Simulation summary

When hexagonal InSc3 in #194 is calculated with r²SCAN, the density of states within about 0.2 eV of the Fermi energy is 1.766 states/eV per atom.

When Ca2Cu7Ga3 in #10 is calculated with r²SCAN, the formation energy from the elements is -0.26 eV/atom.

When a Nb_{Te} center in α-tellurium(IV) oxide in #92 is calculated with r2SCAN with HSE06 band edges (remark: further charges may be stable), the peak emission energy E_em for hole capture at charge -1 (if radiative) is 1.73 eV and the luminescence band width at room temperature for capture of a hole by the defect with charge -1 is 0.63 eV.

We ran HSE06 on a Zn_{i} center in ordered Mg0.25Zn0.75Se in #215 (remark: further charges may be stable) and found that its ε(+2/0) − E_v is 2.22 eV and its E_c − ε(+2/0) is 0.42 eV.

We ran r2SCAN+rVV10 on Br6NaPb2Tl in #146 and found that its m_h (∥ ab) is 0.57 m_e and its hole effective mass along [001] is 0.87 m_e.

When B2FeNb2 in #71 is calculated with r²SCAN, the Fermi-level density of states is 0.34 per eV per atom.

When Ta on Mo's site in 2H-MoS2 in P63/mmc (in the growth that favours it most) is calculated with r2SCAN+rVV10 with HSE06 band edges, the defect formation energy at the valence band maximum (q = 0) is 0.20 eV and the defect formation energy at the valence band maximum (q = -1) is 0.29 eV.

When the (100) surface of Y3Ni2Si2 in Immm (10.0 Å film) is calculated with HSE06, the density of states within about 0.2 eV of the Fermi energy is 0.497 states/eV per atom.

We ran r²SCAN on Ge6Se5Te in #12 (under uniaxial strain of +1.5% in the [100] direction) and found that its cell length a is 13.50 angstrom, its b is 4.019 angstrom, its c lattice constant is 11.55 angstrom, its mass per unit volume is 5.615 g/cm^3, its mean NN distance is 2.661 angstrom and its d_min(Se–first shell) is 2.555 angstrom.

When SnGe2Se6 in C2/c is calculated with r²SCAN, the lowest ω_opt(Γ) (< 0 if imaginary) is 34.68 cm^-1, the orientationally averaged electronic relative permittivity ε_r,∞ is 6.984 and the polarization-averaged long-wavelength refractive index is 2.643.

When CuEr3S7Sn in #173 is calculated with r²SCAN, the formation energy from the elements is -1.65 eV/atom.

When AgScTe2 in P63mc (temperature: 900, bands: hse06, carriers: holes, doping: 19) is calculated with AMSET without the carriers' screening of phonons (r2SCAN's bands fitted to HSE06's, with spin-orbit coupling), the μ_p at 900 K from AMSET is 40 cm² V⁻¹ s⁻¹, the AMSET-calculated p-type mobility at 900 K along the axis with the second-highest mobility is 51 cm² V⁻¹ s⁻¹, the relative contribution of polar optical phonons to hole scattering in the pure crystal at 900 K is 97 %, the polar optical phonon scattering rate of holes in the pure crystal at 900 K is 121.7 per ps, the hole drift mobility μ computed using AMSET at a carrier density of 10¹⁹ cm⁻³ and 900 K is 35 cm² V⁻¹ s⁻¹ and the AMSET electrical conductivity at 900 K for a hole concentration of 10¹⁹ cm⁻³ is 56 S/cm.